Simulation summary

PET-MAD-S 1.6 (machine-learned potential) predicts that In3GaP4 (space group Pmm2) has a volume of the unit cell of 194.0 Å³ and a number of atoms in the cell of 8.

r²SCAN+U gives RbV2O5 (space group P1) a volume of the unit cell of 415.0 Å³, a number of atoms in the cell of 24 and a volume per atom of 17.29 Å³.

PET-OMat-S (machine-learned potential) gives LuCuAuIn (space group F-43m) a volume of the unit cell (Z = 4) of 305.9 Å³.

rVV10 predicts that C$_{28}$H$_{20}$N$_2$O$_4$ (space group C2/c) has a volume of the unit cell (Z = 4) of 2008 Å³.